Simulation summary

* GeSi4C (Cm): r²SCAN+SOC cell volume V (12 atoms) 205.7 Å³, volume per atom 17.14 Å³